Computed values

r2SCAN+rVV10 run on Ti2Ni4P3 [Pm, monoclinic] finished: ρ_calc = 6.60 g/cm3, E_compound − E_competing phases = 12 meV/atom, cohesive energy Ec = 5.39 eV atom⁻¹, N(EF) = 0.59 per eV per atom
r²SCAN run on SrCu5Al7 [Imm2, orthorhombic] finished: ρ_calc = 5.02 g/cm3, E_compound − E_competing phases = 46 meV/atom, cohesive energy Ec = 3.84 eV atom⁻¹, N(EF) = 0.23 per eV per atom
r²SCAN run on La2CdAs4 [P21] finished: ρ_calc = 6.33 g/cm3, E_compound − E_competing phases = 28 meV/atom, cohesive energy Ec = 4.00 eV atom⁻¹, N(EF) = 0.09 per eV per atom
r²SCAN run on orthorhombic perovskite SrTcO3 [Pnma, orthorhombic] finished: ρ_calc = 6.27 g/cm3, E_compound − E_competing phases = -61 meV/atom, cohesive energy Ec = 5.74 eV atom⁻¹
PBEsol run on K6AlO3 [P-1] finished: ρ_calc = 1.36 g/cm3, E_compound − E_competing phases = 41 meV/atom, N(EF) = 0.30 per eV per atom
HSE06 run on CaAl4As4Se [R3m, rhombohedral] finished: ρ_calc = 3.519 g/cm3, average nearest-neighbor distance ⟨dNN⟩ = 2.493 Å, lattice constant a = 4.071 Å, lattice constant c = 51.93 Å, average distance from the Ca site to its 4 nearest neighbors = 2.788 Å
r2SCAN+rVV10 run on melt-quenched amorphous SnGaWOx (Sn:Ga:W = 51:35:14) (remark: a learned potential made the glass) finished: volumetric mass density = 6.307 g/cm3, modulus of elasticity in tension = 103.087 GPa, mean cationic coordination number ⟨CN⟩ = 5.405, average bond length = 1.985 Å, formation energy per atom (E_form) = -1.890 eV atom⁻¹
HSE06+D3 run on C16H11IO [P1, triclinic] finished: ρ_calc = 1.757 g/cm3, average nearest-neighbor distance ⟨dNN⟩ = 1.180 Å, lattice constant a = 4.100 Å, length of lattice vector b = 6.477 Å, lattice constant c = 12.84 Å, mean radius of the first coordination shell around the iodine site = 2.079 Å
r²SCAN run on Ni15Si24Bi [P3m1, trigonal] finished: ρ_calc = 5.45 g/cm3, E_compound − E_competing phases = 114 meV/atom, cohesive energy Ec = 4.87 eV atom⁻¹, N(EF) = 0.22 per eV per atom
r2SCAN+rVV10 run on Zn4Sb2Te3 [P2221] finished: ρ_calc = 5.53 g/cm3, E_compound − E_competing phases = 48 meV/atom, cohesive energy Ec = 2.53 eV atom⁻¹
r2SCAN+rVV10 run on FeNb2S6 [C2/m, monoclinic] finished: ρ_calc = 4.17 g/cm3
r2SCAN+rVV10 run on amorphous Ge30Sn9Te61 (remark: a learned potential made the glass) finished: volumetric mass density = 5.618 g/cm3, modulus of elasticity in tension = 24.553 GPa, ⟨CN⟩ = 2.810, average bond length = 2.774 Å, formation energy per atom (E_form) = 0.014 eV atom⁻¹
r²SCAN run on BaGa2O4 [P21] finished: ρ_calc = 5.121 g/cm3, average nearest-neighbor distance ⟨dNN⟩ = 1.956 Å, lattice constant a = 5.387 Å, length of lattice vector b = 9.259 Å, lattice constant c = 8.869 Å, conventional unit-cell parameter β = 92.27 degrees
rev-vdW-DF2 run on CuNb2Br2F12 [P-1, triclinic] finished: ρ_calc = 3.68 g/cm3, E_compound − E_competing phases = 4 meV/atom
r²SCAN run on Ag2SiS3 [C2/c, monoclinic] finished: ρ_calc = 4.40 g/cm3 [measured: Ag2SiS3 (monoclinic, P21/c): density 4.3988 g/cm³ (calculated from X-ray cell)]
r²SCAN run on Ba2S3 [P21/c, monoclinic] finished: ρ_calc = 4.00 g/cm3, E_compound − E_competing phases = 49 meV/atom, cohesive energy Ec = 4.51 eV atom⁻¹ [measured: Ba2S3 (I41md): density 4.13 g/cm³ (single crystal, X-ray density, X-ray diffraction)]
r²SCAN run on a-Fe–B–C (73 at.% Fe, 22 at.% B and 5 at.% C) (remark: a learned potential made the glass) finished: density d = 7.22 g/cm3
r²SCAN run on SrAu2ZnGe [Imm2, orthorhombic] finished: ρ_calc = 9.57 g/cm3
HSE06 run on Pb2MgSbAs [Cmc21, orthorhombic] finished: ρ_calc = 7.181 g/cm3, average nearest-neighbor distance ⟨dNN⟩ = 2.837 Å, lattice constant a = 4.551 Å, length of lattice vector b = 16.68 Å, lattice constant c = 7.744 Å, average distance from the As site to its 6 nearest neighbors = 2.947 Å
r2SCAN+U run on TiGeMoO6 [P-421m, tetragonal] finished: ρ_calc = 5.53 g/cm3, E_compound − E_competing phases = 28 meV/atom
r²SCAN run on Mg2Ti3O8 [P63mc] finished: ρ_calc = 3.76 g/cm3, E_compound − E_competing phases = 48 meV/atom, cohesive energy Ec = 6.31 eV atom⁻¹
r2SCAN+U+rVV10 run on BaCu2O2 [I41/amd, tetragonal] finished: ρ_calc = 6.10 g/cm3, E_compound − E_competing phases = -39 meV/atom
r²SCAN run on Zr3TaN4 [R-3m, rhombohedral] finished: ρ_calc = 9.10 g/cm3, E_compound − E_competing phases = 98 meV/atom, cohesive energy Ec = 7.23 eV atom⁻¹, N(EF) = 0.34 per eV per atom
r2SCAN+rVV10 run on melt-quenched amorphous SiZnOx (Si:Zn = 74:26) (remark: a learned potential made the glass) finished: volumetric mass density = 2.785 g/cm3, modulus of elasticity in tension = 59.321 GPa, mean cationic coordination number ⟨CN⟩ = 3.918, average bond length = 1.707 Å, formation energy per atom (E_form) = -2.670 eV atom⁻¹